Calculated properties

* PH₂F₃ (Cmcm): PBEsol+D3 minimum optical phonon frequency ω_min at the Γ point (imaginary modes negative) 19.56 cm⁻¹
* CdHg₂Se₂Te (Imm2): r2SCAN minimum optical phonon frequency ω_min at the Γ point (imaginary modes negative) 19.65 cm⁻¹
* CaZrP2 (R-3m): PET-OMAD-S (machine-learned potential) minimum optical phonon frequency ω_min at the Γ point (imaginary modes negative) 152.8 cm⁻¹
* ordered In₀.₈Ga₀.₂As₀.₂Sb₀.₈ (Imm2), under biaxial strain of -1.2% in the (001) plane: r2SCAN minimum optical phonon frequency ω_min at the Γ point (imaginary modes negative) 35.11 cm⁻¹